DFT results

With DFT (r2SCAN), we obtain for AuCs3Sn4 in Pmmn an incompressibility of 15 GPa.

Calculations on YCu2 in Imma with MS2 yield an incompressibility of 90 GPa.

Calculations on RhRuV in P63/mmc with DFT (r2SCAN) yield an incompressibility of 278 GPa.

With DFT (r2SCAN), we obtain for Ca3Ni2P4Zn2 in P-3m1 an incompressibility of 84 GPa.

Calculations on AgGa2SiSr in Imm2 with DFT (r2SCAN) yield an incompressibility of 66 GPa.

Calculations on ScTe4Y2 in C2/m with DFT (PBEsol) yield an incompressibility of 44 GPa.

With r²SCAN+rVV10, we obtain for Ga2SeSi in I-42d an incompressibility of 66 GPa.

With DFT (r2SCAN), we obtain for S3Se3SiY8 in R-3m an incompressibility of 78 GPa.

With SevenNet-l3i5 (machine-learned potential), we obtain for CSiSn in Imm2 an incompressibility of 104 GPa.

Calculations on AlCu2Pt in I-4m2 with MACE-MPA-0 (machine-learned potential) yield an incompressibility of 158 GPa.

With DFT (PBEsol), we obtain for FrCu3S2 in P-3m1 an incompressibility of 19 GPa.

Calculations on CdHg2Te6Zn3 in Pmm2 with Stillinger-Weber (force field) yield an incompressibility of 47 GPa.

With DFT (PBEsol), we obtain for CaMgO6Pd2 in Amm2 an incompressibility of 151 GPa.

Calculations on CaRh2Sc in P4/mmm with DFT (r2SCAN) yield an incompressibility of 102 GPa.

Calculations on Mg4O7Zn3 in I4/mmm with DFT (r2SCAN) yield an incompressibility of 178 GPa.

Calculations on galena (PbS) with rev-vdW-DF2 yield an incompressibility of 57 GPa. In experiments on it, the bulk modulus is 62 GPa (cubic, polycrystal, 293 K).